MACE-MPA-0 (machine-learned potential) gives tetragonal Pt4NiAu (P4/mmm, #123) a bulk modulus of 218 GPa. r2SCAN predicts that hexagonal Mn2ZnC (P6_3/mmc, #194) has a mean interband ε2 from 800 to 2500 nm of 38. r2SCAN gives Y2Pd2Cu (C2/m) a mean Bader charge (Y) of 1.67 e, a mean Bader charge (Pd) of -1.36 e and a mean Bader charge (Cu) of -0.62 e. r2SCAN+rVV10 gives triclinic C7H8CuIN2O (P-1, #2) a bulk over shear modulus of 2.17, a longitudinal sound speed of 2.86 km/s, a transverse sound speed of 1.53 km/s, a mean sound speed of 1.71 km/s, a Debye temperature of 231 K and a minimum lattice thermal conductivity of 0.68 W/(m K). r2SCAN with HSE06 band edges predicts that interstitial Ga in α-Ga4GeO8 (C2/m) (in the growth that favours it most) (remark: further charges may be stable) has a formation energy with Fermi level at valence band top (charge +3) of -5.93 eV, a formation energy with Fermi level at valence band top (charge +2) of -2.86 eV and a formation energy with Fermi level at valence band top (charge +1) of -0.11 eV. r2SCAN gives tetragonal MgHgSi2As4 (I-4, #82) a lattice thermal conductivity along a at 300 K by the Boltzmann equation in r2SCAN of 3.68 W/(m K), a lattice thermal conductivity along b at 300 K by the Boltzmann equation in r2SCAN of 3.68 W/(m K), a lattice thermal conductivity along c at 300 K by the Boltzmann equation in r2SCAN of 3.24 W/(m K), a free path beyond which half of the heat is carried at 300 K by the Boltzmann equation in r2SCAN of 61.1 nm, a mean lattice thermal conductivity with one isotope of each element at 300 K by the Boltzmann equation in r2SCAN of 3.58 W/(m K) and a share of the heat-carrying phonons' scattering that is by four-phonon collisions at 300 K by the Boltzmann equation in r2SCAN of 22.6 %. PBE+U gives CdCl2-type CoCl2 (R-3m, #166) an energy of formation of -1.06 eV per atom. Experimentally, CoCl2 (R-3m) has a formation enthalpy of -313 kJ/mol (CdCl2 type). r2SCAN + spin-orbit coupling gives orthorhombic Ag2Si2O5 (Pbcn, #60) a undoped conductivity over relaxation time (900 K) of 0.00042 ×10¹⁸ per Ω m s.